Y4TiN5 in I4/m by PET-MAD-S 1.6 (machine-learned potential) → volume of the unit cell (Z = 2) 273.4 Å³, volume per atom 13.67 Å³
MnAl2Pb3 in R-3c by DFT-PBE → volume of the unit cell (hexagonal axes, 36 atoms) 891.7 Å³
AlTeBr in P-1 by rev-vdW-DF2 → volume of the unit cell 193.5 Å³, number of formula units Z 2
NaTlS2 in C2/m by DFT-HSE06 → volume of the unit cell 177.1 Å³, number of formula units Z 2, volume per atom 22.13 Å³
HgMg3S4 in Cm by SevenNet-0 (machine-learned potential) → volume of the unit cell 385.1 Å³, number of formula units Z 2
Sc2GaAlO6 in P-6m2 by SevenNet-l3i5 (machine-learned potential) → volume of the unit cell (10 atoms) 109.7 Å³, volume per atom 10.97 Å³
CuBS2 in P21 by DFT-r2SCAN → volume of the unit cell (Z = 8) 451.2 Å³
Rb3TaO4 in P-1 by r2SCAN+rVV10 → volume of the unit cell (Z = 4) 689.6 Å³
AlHCl in I4/mmm by PET-MAD-S 1.6 (machine-learned potential) → volume of the unit cell (Z = 4) 300.4 Å³, volume per atom 25.04 Å³
ScIr3B2 in P6/mmm by MACE-MPA-0 (machine-learned potential) → volume of the unit cell (Z = 1) 77.60 Å³, volume per atom 12.93 Å³
Tm2Pt7Ni2Ge3 in C2/c by DFT-PBE → volume of the unit cell (56 atoms) 908.3 Å³, volume per atom 16.22 Å³
CsBi2F7 in C2/c by DFT-r2SCAN → volume of the unit cell 699.2 Å³, number of atoms in the cell 40
rhombohedral perovskite potassium niobium oxide by r2SCAN0 → volume of the unit cell (hexagonal axes) 190.9 Å³, number of atoms in the cell 15, volume per atom 12.73 Å³
SiGe in Pmma by PET-OMAD-S (machine-learned potential) → volume of the unit cell (12 atoms) 255.2 Å³
PdPtAs4 in P-1 by DFT-r2SCAN → volume of the unit cell (Z = 1) 120.0 Å³
LaIrZn in Imma by DFT-PBEsol → volume of the unit cell (12 atoms) 223.8 Å³, volume per atom 18.65 Å³
CsGaCl3 in Fm-3m by DFT-PBEsol → volume of the unit cell 1107 Å³, number of formula units Z 8
KNbSe2 in P63/mmc by optB88-vdW → volume of the unit cell (8 atoms) 185.7 Å³
ZrIn2Zn in I4/mmm by DFT-HSE06 → volume of the unit cell 165.9 Å³, number of atoms in the cell 8
ScInGa2O6 in R3 by DFT (LDA) → volume of the unit cell (hexagonal axes) 321.1 Å³, number of atoms in the cell 30
Zn3Ta2O8 in C2/c by DFT-r2SCAN → volume of the unit cell (52 atoms) 636.5 Å³
Ni2BeSi in P21 by DFT-PBEsol → volume of the unit cell 79.76 Å³, number of atoms in the cell 8, volume per atom 9.970 Å³
Rb2Pt in Fm-3m by LAK → volume of the unit cell 510.0 Å³, number of formula units Z 4, volume per atom 42.50 Å³
Zr6CuP2 in P-62m by DFT-HSE06 → volume of the unit cell (Z = 1) 169.2 Å³